Calculated properties

[r2SCAN+U] rhombohedral CrGaF6 [R-3, No. 148]: ΔEf = -2.98 eV atom⁻¹
[hybrid DFT (HSE06)] monoclinic C9H6N2O3 [P21/c, No. 14]: calculated VBM–CBM gap = 3.02 eV
[DFT (r2SCAN)] monoclinic Cu4KAsS4 [P21, No. 4]: crystal cohesive energy = 3.57 eV atom⁻¹
[r2SCAN+rVV10 shifted to the HSE06 gap] Li2SnSe3 [Cc]: static index of refraction (electronic only) = 2.33, ε∞ = 5.44, optical constant n at 589 nm = 2.56, long-wavelength refractive-index anisotropy = 0.043, Δn at 589 nm = 0.066, E_onset (direct absorption, α = 1/μm) = 2.28 eV
[r2SCAN+U] BaCuOsO5 [C2/c]: ħω_p = 0.86 eV, rms Fermi velocity ⟨v_F²⟩^(1/2) = 1.48 ×10⁵ m/s, product of electrical resistivity ρ and carrier mean free path λ = 108 ×10⁻¹⁶ Ω m², lowest plasma frequency ωp = 0.54 eV, maximum plasma frequency = 1.27 eV, resistivity–mean free path product along the best axis = 50.0 ×10⁻¹⁶ Ω m²
[HSE06 + SOC] rhombohedral Ga2SrP2 [R-3m, No. 166], conduction electrons: S at carrier concentration 1e+18 cm⁻³ and T = 300 K = -520 μV K⁻¹, S at carrier concentration 1e+19 cm⁻³ and T = 300 K = -324 μV K⁻¹, S at carrier concentration 1e+20 cm⁻³ and T = 300 K = -144 μV K⁻¹, S at carrier concentration 1e+21 cm⁻³ and T = 300 K = -38 μV K⁻¹
[HSE06 + SOC] Na4Ti5O12 [C2/m], electrons: S at carrier concentration 1e+18 cm⁻³ and T = 600 K = -780 μV K⁻¹, S at carrier concentration 1e+19 cm⁻³ and T = 600 K = -581 μV K⁻¹, S at carrier concentration 1e+20 cm⁻³ and T = 600 K = -383 μV K⁻¹, S at carrier concentration 1e+21 cm⁻³ and T = 600 K = -185 μV K⁻¹
[r2SCAN+rVV10] Ba3AsP [P21/c]: electron density-of-states effective mass = 2.2 m0, conduction-band effective DOS at 300 K = 8e+19 cm⁻³, energy separation to the next conduction band = 0.00 eV, hole mass = 1.1 m0, density of states effective mass of holes = 2.1 m0, valence-band effective DOS at 300 K = 7.8e+19 cm⁻³
[PET-MAD-S 1.6 (machine-learned potential)] cubic HgCs2Se [Fm-3m, No. 225]: bulk modulus K = 15 GPa
[r2SCAN+rVV10] triclinic CsS3 [P-1, No. 2]: second-order elastic constant C11 = 20.2 GPa, second-order elastic constant C12 = 7.4 GPa, second-order elastic constant C13 = 13.9 GPa, second-order elastic constant C22 = 31.7 GPa, second-order elastic constant C23 = 10.6 GPa, second-order elastic constant C33 = 31.9 GPa
[r2SCAN+U] Li3Co3CrO8 [C2/m]: energy above the hull (EAH) = 63 meV atom⁻¹, mass density = 4.83 g cm⁻³
[DFT (r2SCAN)] Ag3Ga5 [Pmm2]: volume-normalised absorption cross-section of a small spherical particle in water over 400–700 nm = 4.9 μm²/μm³, volume-normalised absorption cross-section of a small spherical particle in water over 700–1350 nm = 1.2 μm²/μm³
[DFT (r2SCAN)] orthorhombic Ru2CeCP [Cmcm, No. 63]: second-order elastic constant C44 = 61.3 GPa, second-order elastic constant C55 = 92.5 GPa, second-order elastic constant C66 = 78.8 GPa
[DFT (r2SCAN)] tetragonal SrSO4 (strontium sulfate) [I41/a, No. 88]: shear elastic modulus = 30.7 GPa, Young's modulus (Y) = 81.8 GPa, Poisson's ratio (μ) = 0.33, mass density = 3.98 g cm⁻³, B = 81.0 GPa, universal elastic anisotropy index = 1.6 [observed: SrSO4 (celestite (barite type), Pnma): density 3.97 g/cm³; SrSO4 (celestite, Pnma): shear modulus 21.4 GPa (isotropic polycrystalline average), Poisson's ratio 0.38 (isotropic polycrystalline average), bulk modulus 81.8 GPa (single crystal, 298 K, adiabatic)]
[Boltzmann equation in r2SCAN+rVV10] monoclinic CdAg2SiTe4 [Pc, No. 7]: ratio of coherence conductivity κc to total lattice thermal conductivity κL at 300 K (BTE with the r2SCAN functional) = 17.38 %, lattice thermal conductivity anisotropy ratio κ_max/κ_min at 300 K (BTE, r2SCAN) = 1.17, worst-direction phonon thermal conductivity kph at 300 K (Boltzmann transport, r2SCAN) = 0.59 W/m·K, mean relative phonon linewidth at 300 K (BTE, r2SCAN) = 5.40 %, isotropically averaged lattice contribution to the thermal conductivity at 300 K (vdW-corrected r2SCAN) = 0.65 W/m·K
[hybrid DFT (HSE06)] monoclinic RuFeO4 (11-1) surface [P21/c, No. 14], O termination above FeRuO2, from the bulk band edges: CBM depth below vacuum = 6.03 eV
[DD-RSH-CAM with spin-orbit coupling] defect chalcopyrite mercury gallium selenide: calculated VBM–CBM gap = 2.11 eV [observed: band gap 1.95 eV (defect chalcopyrite, 298 K)]
[r2SCAN+rVV10] CsMnOSe [P4/nmm], on the lattice of TlMnOSe: magnetic moment = 1.00 Bohr magnetons per atom
[DFT (r2SCAN)] Ru2Al9 [P21/c]: bulk modulus K = 102 GPa
[r2SCAN+D4] Bi3Se4 [R-3m]: magnetic moment = 0.00 Bohr magnetons per atom
[DFT (r2SCAN)] tetragonal Cu2NiSc [I-4m2, No. 119]: imaginary dielectric function ε2 (interband only) at 3 eV = 17, imaginary dielectric function ε2 (interband only) at 5 eV = 7.8
[HSE06 with spin-orbit coupling where it matters, over all directions] SrWN3 [P1]: electron effective mass = 1.03 m0
[DFT (r2SCAN)] NaYNiH6 [F-43m]: volume-normalised absorption cross-section of a small spherical particle in water over 400–700 nm = 20 μm²/μm³, volume-normalised absorption cross-section of a small spherical particle in water over 700–1350 nm = 7.2 μm²/μm³
[rVV10] tetragonal CrCu2S4 [I-42m, No. 121] (remark: without LO-TO splitting): highest phonon wavenumber at q = 0 (without LO–TO splitting) = 450 1/cm
[DFT (r2SCAN)] monoclinic IrCr2V8 [C2/m, No. 12]: second-order elastic constant C46 = -39.5 GPa
[DFT (r2SCAN)] hexagonal BeLiSb [P63mc, No. 186]: static relative permittivity = 16.9
[DFT (r2SCAN)] tetragonal Ti5Si2Te [I4/mcm, No. 140]: shear elastic modulus = 96.6 GPa, Young's modulus (Y) = 236 GPa, Poisson's ratio (μ) = 0.22, mass density = 5.39 g cm⁻³, B = 140 GPa, universal elastic anisotropy index = 0.08
[DFT (r2SCAN)] tetragonal Au2SrO4 [I41/a, No. 88]: band gap pressure coefficient = 14.7 meV/GPa, calculated band-gap deformation potential dE_g/d ln V = -1.54 eV, calculated volume deformation potential of the minimum direct band gap = -1.82 eV, B = 105 GPa
[DFT (PBEsol)] monoclinic ordered InCuHfSe2.5S0.5 [Pm, No. 6], uniaxially strained by +1.5% along [100] (remark: doubtful: the gap is so narrow that the bands may be crossed or inverted): calculated direct band gap = 0.061 eV
[DFT (r2SCAN)] orthorhombic V3Ta2B6 [Cmmm, No. 65]: total DOS at the Fermi energy calculated with SOC = 0.33 per eV per atom, cohesive energy Ec including the spin-orbit interaction = 6.84 eV atom⁻¹
[DFT (r2SCAN)] rhombohedral Ag9Ca2Ba [R-3m, No. 166]: ΔEf = -0.22 eV atom⁻¹
[DFT (PBEsol)] LiSr2AgO4 [P4/mmm] (remark: without LO-TO splitting): highest phonon wavenumber at q = 0 (without LO–TO splitting) = 581 1/cm